Simulation summary

Crystal & Space group & Theory & Result \\
\hline
Cr(NH3)2HP2O7·3H2O & P-1, #2 & r2SCAN+U+rVV10 & electrons per atom (filled shells, P 3p) 1.1; band centre from the valence band top (filled shells, P 3p) -5.63 eV; electrons per atom (filled shells, O 2p) 5.0; band centre from the valence band top (filled shells, O 2p) -3.53 eV \\
Y2CoPt4Ge3 & P-4m2, #115 & r2SCAN & electrons per atom (filled shells, Ge 4s) 1.4; band centre from the Fermi level (filled shells, Ge 4s) -9.74 eV; electrons per atom (filled shells, Ge 4p) 3.0; band centre from the Fermi level (filled shells, Ge 4p) -4.17 eV \\
ordered Mg0.8Zn0.2In & P-1, #2 & r2SCAN & electrons per atom (filled shells, Zn 3d) 10; band centre from the Fermi level (filled shells, Zn 3d) -7.51 eV; electrons per atom (filled shells, In 5s) 1.4; band centre from the Fermi level (filled shells, In 5s) -5.30 eV; electrons per atom (filled shells, In 5p) 2.6; band centre from the Fermi level (filled shells, In 5p) -3.21 eV \\
Pt3AuSn6 & R-3m, #166 & r2SCAN & electrons per atom (filled shells, Sn 5p) 2.5; band centre from the Fermi level (filled shells, Sn 5p) -3.91 eV \\
Gd3Mg3Hg2Zn & P-62m & r2SCAN & electrons per atom (filled shells, Zn 3d) 10; band centre from the Fermi level (filled shells, Zn 3d) -7.34 eV \\
Cs2TaF7 & C2/c & r2SCAN & electrons per atom (filled shells, Cs 5p) 6.0; band centre from the valence band top (filled shells, Cs 5p) -4.49 eV; electrons per atom (filled shells, Ta 5d) 2.0; band centre from the valence band top (filled shells, Ta 5d) -3.34 eV; electrons per atom (filled shells, F 2p) 5.6; band centre from the valence band top (filled shells, F 2p) -1.69 eV \\
Ca2CuSn6 & Amm2 & r2SCAN & electrons per atom (filled shells, Cu 3d) 9.7; band centre from the Fermi level (filled shells, Cu 3d) -3.66 eV; electrons per atom (filled shells, Sn 5s) 1.5; band centre from the Fermi level (filled shells, Sn 5s) -7.22 eV; electrons per atom (filled shells, Sn 5p) 2.9; band centre from the Fermi level (filled shells, Sn 5p) -2.69 eV \\
C8H6CrO4 & P-1, #2 & r2SCAN+rVV10 & electrons per atom (filled shells, O 2p) 4.4; band centre from the valence band top (filled shells, O 2p) -6.27 eV \\
Fr2RbFeF6 & Fm-3m, #225 & r2SCAN+U & electrons per atom (filled shells, Rb 4p) 6.0; band centre from the valence band top (filled shells, Rb 4p) -7.89 eV; electrons per atom (filled shells, Fe 3d) 5.5; band centre from the valence band top (filled shells, Fe 3d) -4.95 eV; electrons per atom (filled shells, F 2p) 5.8; band centre from the valence band top (filled shells, F 2p) -1.84 eV \\
Ba2Ag4ZnGa3 & P-4m2 & r2SCAN & electrons per atom (filled shells, Ga 4s) 1.6; band centre from the Fermi level (filled shells, Ga 4s) -6.08 eV; electrons per atom (filled shells, Ga 4p) 2.7; band centre from the Fermi level (filled shells, Ga 4p) -2.12 eV \\
Au8Zn2Ga & C2/m, #12 & r2SCAN & electrons per atom (filled shells, Au 5d) 9.7; band centre from the Fermi level (filled shells, Au 5d) -4.69 eV; electrons per atom (filled shells, Zn 3d) 10; band centre from the Fermi level (filled shells, Zn 3d) -7.76 eV; electrons per atom (filled shells, Ga 4s) 1.4; band centre from the Fermi level (filled shells, Ga 4s) -6.69 eV \\
Ag2Zn3Al2 & C2/m, #12 & r2SCAN & electrons per atom (filled shells, Ag 4d) 9.8; band centre from the Fermi level (filled shells, Ag 4d) -5.46 eV; electrons per atom (filled shells, Zn 3d) 10; band centre from the Fermi level (filled shells, Zn 3d) -7.92 eV; electrons per atom (filled shells, Al 3p) 2.9; band centre from the Fermi level (filled shells, Al 3p) -4.21 eV \\
Ba2AgAu6Si & R-3m, #166 & r2SCAN & electrons per atom (filled shells, Si 3p) 3.3; band centre from the Fermi level (filled shells, Si 3p) -4.39 eV \\
BaPtBi3 & Pmn2_1, #31 & r2SCAN+rVV10 & electrons per atom (filled shells, Ba 5p) 6.0; band centre from the Fermi level (filled shells, Ba 5p) -14.08 eV; electrons per atom (filled shells, Pt 5d) 9.1; band centre from the Fermi level (filled shells, Pt 5d) -3.48 eV; electrons per atom (filled shells, Bi 6s) 1.9; band centre from the Fermi level (filled shells, Bi 6s) -11.10 eV \\
HfTi12Sn3 & Pmmm & r2SCAN & electrons per atom (filled shells, Sn 5p) 3.4; band centre from the Fermi level (filled shells, Sn 5p) -3.05 eV \\
Zr2Fe3Ge & P63/mmc & r2SCAN & electrons per atom (filled shells, Ge 4p) 3.3; band centre from the Fermi level (filled shells, Ge 4p) -3.67 eV \\